DFT results

HfVNb2N4 (hafnium vanadium niobium nitride) (P-6m2)
functional: PBE
unit cell volume: 84.65 Å³
number of formula units Z: 1
volume per atom: 10.58 Å³

NiNb4S8 (P63/mmc)
functional: r2SCAN
unit-cell volume: 464.9 Å³
number of formula units Z: 2

Co3Ni2AgSb6 (cobalt nickel silver antimonide) (R-3)
functional: PBEsol
unit cell volume (hexagonal axes, 36 atoms): 627.8 Å³
volume per atom: 17.44 Å³

ordered Sc0.75Al0.25N (Pm-3m)
functional: PET-MAD-S 1.6 (machine-learned potential)
unit cell volume: 85.24 Å³
number of atoms in the cell: 8

In2SbSe2 (C2/m)
functional: r²SCAN+rVV10
cell volume: 564.8 Å³
number of atoms in the cell: 20

AuCuSnTe3 (gold copper tin telluride) (P2_1/m)
functional: PET-OMAD-S (machine-learned potential)
unit cell volume: 301.6 Å³
number of atoms in the cell: 12
volume per atom: 25.13 Å³

ordered Sr2Sb0.25As0.75 (Amm2)
functional: PBEsol
cell volume (24 atoms): 785.1 Å³
volume per atom: 32.71 Å³

Ag2Au6InSb (silver gold indium antimonide) (C2)
functional: HSE06
cell volume: 373.6 Å³
number of formula units Z: 2

alpha-Li3Sb
functional: PET-MAD-S 1.6 (machine-learned potential)
unit cell volume (Z = 2): 156.8 Å³

Ti8Co4SnSb3 (titanium cobalt tin antimonide) (Cm)
functional: PET-OMat-S (machine-learned potential)
unit-cell volume: 549.4 Å³
number of formula units Z: 2
volume per atom: 17.17 Å³

orthorhombic LaFeO3 (Pnma)
functional: r²SCAN+rVV10
unit-cell volume (20 atoms): 240.4 Å³

GaVCGe (R3m)
functional: PBE
volume of the unit cell (hexagonal axes): 187.2 Å³
number of formula units Z: 3